Calculated properties

Within DFT-r2SCAN, Ba5Rh3N3 [P-62m, No. 189] is found to have a volume of 24.1 Å³/atom.